Computed values

Sc5CoIn4 (P4/mmm, No. 123)
functional: r2SCAN + SOC
mL(Co) with spins along the c direction: 0.045 Bohr magnetons
orbital moment of Co for a-axis magnetisation: 0.054 Bohr magnetons

CsRbCuBr4 (P2_1, No. 4)
functional: r2SCAN+U+rVV10
critical temperature for antiferromagnetic order: 4.0 K
T_ord (mean field): 5.5 K
Curie-Weiss temperature θCW: -2.1 K
magnon band width: 3.6 meV
largest spin-wave velocity: 1.6 km s⁻¹
slowest spin-wave velocity vsw: 0.88 km s⁻¹

VMo2AlN4 (P3m1, No. 156)
functional: r2SCAN+SOC
volume per atom: 11.2 Å^3/atom

Hf2Zr2P (P-3m1, No. 164)
functional: rMS-RPBEl
volume per atom: 21.4 Å^3/atom

Y6Ir2O (P2_1/c, No. 14), (001) facet, terminated by half a plane of O over 2 Y
functional: r²SCAN
surface formation energy: 0.99 J m-2

Cu3SbTe4 (I-42m, No. 121), (001) in-plane biaxial strain of +3%, no out-of-plane cell relaxation
functional: HSE
theoretical Eg: 0.00 eV

InAl3N4 (Pm), +1% biaxial strain in the (001) plane
functional: r²SCAN
volume per atom: 11.7 Å^3/atom

silicon yttrium aluminum titanium oxynitride glass (Si0.45Y0.29Al0.21Ti0.05O1.065N0.457)
functional: r²SCAN
remark: a learned potential made the glass
theoretical electronic band gap taking tail states into account: 2.817 eV

KNpGeBr6 (P-31c, No. 163)
functional: r2SCAN+rVV10
Np-projected spin moment magnitude from a calculation with spin-orbit coupling: 3.62 Bohr magnetons
spin contribution to the total magnetic moment with SOC: 3.88 μB per formula unit

Cs4Rb3AgCl8 (C2/m, No. 12)
functional: r2SCAN+rVV10
electron effective mass m*: 0.47 m_0

Ag12ZnAl6 (R-3, No. 148)
functional: r²SCAN
stiffness coefficient c11: 161 GPa
stiffness coefficient c12: 85.6 GPa
stiffness coefficient c13: 73.6 GPa
stiffness coefficient c33: 178 GPa
stiffness coefficient c44: 30.3 GPa
stiffness coefficient c14: 3.2 GPa

C8H8Br2 (P2_1/c, No. 14)
functional: r2SCAN+rVV10
electron effective mass mn* (density of states): 1.2 m_0
effective conduction band density of states (300 K): 3.4e+19 cm^-3
energy separation between the two lowest conduction bands: 0.23 eV
hole effective mass: 5.7 m_0
valence-band density-of-states effective mass: 10 m_0
effective valence band density of states (300 K): 8e+20 cm^-3